DFT results

## Al2CCl2 in R-3m
optB86b-vdW results
barrier to sliding: 0.79 meV/Å²

## γ-GeSe in P63mc
r²SCAN+D4 results
barrier to sliding: 1.19 meV/Å²